Calculated properties

Q: What does r²SCAN+rVV10 give for C₁₃H₁₂Cl₂N₂OZn (P1̄)?
A: The energy above hull is 217 meV/atom, the cohesive energy is 4.88 eV/atom and the density is 1.70 g/cm³.

Task: estimate the r²SCAN+rVV10 result for GdCl₃ (gadolinium trichloride) (Cmcm).
Answer: energy above hull 0.0 meV/atom, cohesive energy 4.74 eV/atom and density 4.56 g/cm³
Experimentally, it has a density of 4.515 g/cm³ (orthorhombic, 298 K, X-ray density).

Q: What does DFT (r2SCAN) give for Li₂NpMo₂O₁₀ (P1̄)?
A: The energy above hull is 0.0 meV/atom, the cohesive energy is 5.59 eV/atom, the density is 4.44 g/cm³ and the formation energy with spin-orbit coupling is -2.457 eV/atom.

Task: estimate the r²SCAN+rVV10 result for ThS₂Br₂ (C2/m).
Answer: energy above hull 39 meV/atom, cohesive energy 4.76 eV/atom, density 4.85 g/cm³ and formation energy with spin-orbit coupling -1.660 eV/atom

Task: estimate the DFT (r2SCAN) result for NaCa₂PuS₄ (P2/m).
Answer: energy above hull 32 meV/atom, cohesive energy 4.71 eV/atom, density 4.24 g/cm³ and formation energy with spin-orbit coupling -2.158 eV/atom

Q: What does r²SCAN+rVV10 give for C₁₈H₂₀Li₂O₁₂ (P1̄)?
A: The energy above hull is 157 meV/atom, the cohesive energy is 4.93 eV/atom and the density is 1.60 g/cm³.

Q: What does DFT (r2SCAN) give for Rb₂SnO₂S (Cmcm)?
A: The energy above hull is 0.0 meV/atom, the cohesive energy is 3.84 eV/atom, the density is 4.34 g/cm³ and the formation energy with spin-orbit coupling is -1.607 eV/atom.

Q: What does r²SCAN+rVV10 give for orthorhombic CsPbBr3 (Pnma)?
A: The energy above hull is 0.0 meV/atom, the cohesive energy is 3.16 eV/atom, the density is 5.23 g/cm³ and the formation energy with spin-orbit coupling is -1.436 eV/atom.
In experiments on CsPbBr3 (Pnma), the density is 4.86 g/cm³ (orthorhombic).

Q: What does r²SCAN+rVV10 give for K2TlAgCl6 (P21/c)?
A: The energy above hull is 0.0 meV/atom, the cohesive energy is 3.01 eV/atom, the density is 3.78 g/cm³ and the formation energy with spin-orbit coupling is -1.472 eV/atom.

Task: estimate the r²SCAN+rVV10 result for Sr(NH₃)₂Cl₂ (C2/m).
Answer: energy above hull 0.0 meV/atom, cohesive energy 3.63 eV/atom and density 1.91 g/cm³

Q: What does r²SCAN+U give for Sr₇Mn₄O₁₂ (P2₁/c)?
A: The energy above hull is 31 meV/atom and the density is 5.06 g/cm³.

Task: estimate the DFT (r2SCAN) result for Sr₂P₂TeO₉ (P1̄).
Answer: energy above hull 0.0 meV/atom, cohesive energy 5.33 eV/atom, density 4.35 g/cm³ and formation energy with spin-orbit coupling -2.598 eV/atom